Simulation summary

r2SCAN+U with independent particles and HSE06's gap, where absorption reaches 1 per μm predicts that VWO4 (P-1) (gap: HSE06, wavelength: 633, thickness: 200) (remark: by direct transitions alone, 0.14 eV above the indirect gap) has an optical absorption edge taken at α = 1 μm⁻¹ of 1.37 eV.
r2SCAN+U with independent particles and r2SCAN+U's gap, where absorption reaches 1 per μm predicts that ScMoO4 (Pbcn) (remark: by direct transitions alone, 0.19 eV above the indirect gap) has an optical absorption edge taken at α = 1 μm⁻¹ of 1.30 eV.
an independent-particle absorption spectrum (r2SCAN, shifted to HSE06's gap) predicts that V3MoO6 (R3) (remark: by direct transitions alone, 0.27 eV above the indirect gap) has an optical absorption edge taken at α = 1 μm⁻¹ of 1.80 eV.
r2SCAN+rVV10 with independent particles and G0W0's gap, where absorption reaches 1 per μm predicts that CdZnGe2P4 (I-4) (gap: G0W0, wavelength: 589, thickness: 500) (remark: by direct transitions alone, 0.14 eV above the indirect gap) has an optical absorption edge taken at α = 1 μm⁻¹ of 2.04 eV.